* molybdenum monoarsenide in I41md, tetragonal: HSE06 C33 289.9 GPa, C44 95.07 GPa, Poisson's ratio (Voigt–Reuss–Hill average) 0.289, longitudinal sound velocity v_l (polycrystalline) 6.278 km/s, polycrystalline shear wave velocity 3.422 km/s, Debye temperature from elastic constants 452.6 K
* amorphous silicon-carbon-nitrogen (42 at.% Si, 34 at.% C and 24 at.% N, 2.856 g/cc): r²SCAN+rVV10 (remark: a learned potential made the glass) modulus of elasticity 264.234 GPa, average atomic coordination 3.610, average bond length d_avg 1.804 Å, energy of formation ΔE_f -0.209 eV/atom, pressure (−Tr(σ)/3) -1.210 GPa
* Ca3LaTe4 in I4/mmm: r²SCAN+rVV10 maximum ρλ over the transport axes 42.2 ×10⁻¹⁶ Ω m²
* O5Sc2Sn in Amm2, orthorhombic: r2SCAN net spin moment 0.0 μB/atom
* amorphous Sb27Ge20Se53: r²SCAN+rVV10 (remark: a learned potential made the glass; this method failed its lab check; its conductivities tend to be low) κ_AF(600 K) 0.157 W/m-K
* Be2Si2AsP3 in C2, V on Be's site: HSE06 transition level ε(1+/0) measured from the VBM 1.04 eV, transition level ε(1+/0) measured down from the CBM 0.64 eV
* AuSi2Y2 in P4/mbm, tetragonal: r2SCAN CIE 1976 lightness 75, CIE 1976 a* coordinate -4, yellowness (b*) 1, C* (CIELAB color) 4
* CaCd2Ga2N4 in Cm, monoclinic, on the lattice of CaMg2Ga2N4: r2SCAN (remark: doubtful) one-third of the trace of the high-frequency dielectric tensor 6.943, polarization-averaged long-wavelength refractive index 2.635
* Ba2Fe4O11Sr2 in Cmmm, orthorhombic: r²SCAN+U B_0 138 GPa
* Cs2Se4TlV in I-42m, tetragonal, -1.5% uniaxial strain along [110]: HSE06 unit-cell parameter a 8.661 Å, length of lattice vector c 7.830 Å, density ρ 4.735 g/cm^3, average nearest-neighbor distance 2.704 Å, min. Se–1NN distance 2.269 Å, maximum distance from Se to its first-shell neighbors 2.276 Å
* Cu2NbO8Sr2Y in P4/mmm, tetragonal: r2SCAN average Bader charge of Sr 1.64 e, average Bader charge of Y 2.23 e, average Bader charge of Cu 1.09 e, average Bader charge of Nb 2.88 e, average Bader charge of O -1.32 e
* Fe2NbSn in Fm-3m, cubic: r2SCAN volume scaling exponent of the magnetic moment 1.92, hydrostatic bulk modulus 150 GPa